rhombohedral ordered Mg0.8Zn0.1Cd0.1O (space group R-3m, no. 166)
functional: PBE
volume of the unit cell (hexagonal axes, 60 atoms): 602.4 Å³